First-principles data

[PBE] tetragonal intermetallic Ti2MoAl (P4/mmm, no. 123): volume of the unit cell = 64.76 Å³, number of atoms in the cell = 4
[r2SCAN] tetragonal niobium nitride (Nb4N5) (I4/m, no. 87): volume of the unit cell = 202.5 Å³, number of formula units Z = 2